First-principles data

Compound & Space group & Case & Functional & Result \\
\hline
Pd$_2$Ta$_5$ & I4/mmm & - & r2SCAN meta-GGA & mean atomic volume 17.1 Å3/atom \\
V3MoW & Cmcm & - & HSEsol & D(E) averaged from about 0.4 eV below to about 0.4 eV above E$_F$ 0.800 states/eV per atom; alloy formation enthalpy from the I4/mmm parent compounds V$_3$W$_2$ and V$_3$Mo$_2$ 3.013 meV per atom \\
CeNF & P4/nmm & - & HSE06 hybrid DFT & computed smallest valence-to-conduction band separation at the same k-point 2.56 eV; computed E$_g$ (with SOC) 2.39 eV \\
SnCoZr & P$\bar{6}$2m & - & r2SCAN meta-GGA & ρλ along the worst axis 203 ×10⁻¹⁶ Ω m² \\
Sr$_2$SbCl & I4$_1$/amd & (105) facet & r2SCAN meta-GGA & surface energy σ 0.42 J/m^2 \\
NaScS$_2$O$_8$ & C2/m & - & r2SCAN meta-GGA & DOS effective mass m$_d$* of the conduction band 4.5 m_e; effective density of states in the conduction band at 300 K 2.4e+20 cm⁻³; ΔE to next CB 0.26 eV; m$_h$ 3.5 m_e; m$_{dh}$* 5.5 m_e; effective density of states for holes at T = 300 K 3.3e+20 cm⁻³ \\
Al$_4$AsS$_3$ & I4/mmm & - & DFT (PBEsol) & minimum optical phonon frequency ω$_{min}$ at the Γ point (imaginary modes negative) 95.61 cm^-1 \\
InBi$_3$Te$_6$ & R3m & - & r2SCAN+rVV10 and r2SCAN & longitudinal piezoelectric e constant maximised over direction 3.04 C m⁻²; abs(d$_h$) 8.0 pC/N; max. longitudinal piezo voltage constant g 152 mV m/N; largest squared electromechanical coupling coefficient for thickness vibration 21.9 %; largest squared electromechanical coupling factor for thickness-shear vibration 39.2 %; max. e31,f (clamped film) 4.72 C m⁻² \\
L12 Co$_3$V & - & - & r2SCAN meta-GGA & magnetization 0.50 T; degree of spin polarisation at the Fermi energy -93 % \\
Tl$_2$H$_2$F$_5$ & P$\bar{1}$ & - & r2SCAN meta-GGA & n(Tl 6s) per atom summed over filled states 1.4; centre of gravity of the occupied Tl 6s states with respect to the top of the valence band -2.33 eV; n(Tl 6p) per atom summed over filled states 0.6; centre of gravity of the occupied Tl 6p states with respect to the top of the valence band -2.90 eV; n(H 1s) per atom summed over filled states 0.3; centre of gravity of the occupied H 1s states with respect to the top of the valence band -6.59 eV \\
FeCrB & C2/m & - & r2SCAN meta-GGA & bare plasma frequency ω$_{pl}$ 2.54 eV; rms Fermi velocity ⟨v_F²⟩^(1/2) 2.16 ×10⁵ m/s; ρ$_0$ × λ 17.6 ×10⁻¹⁶ Ω m²; minimum plasma frequency 2.23 eV; highest plasma frequency ω$_p$ in any direction 2.85 eV; ρλ product along the best axis 14.5 ×10⁻¹⁶ Ω m² \\
NbOBr$_3$ & P$\bar{4}$2$_1$m & at 300 kelvin & r2SCAN+rVV10 & lattice thermal conductivity (κ$_l$) along [100] 0.44 W/(m K); b-direction phonon thermal conductivity k$_{ph}$ 0.44 W/(m K); lattice thermal conductivity along the c axis 5.5 W/(m K) \\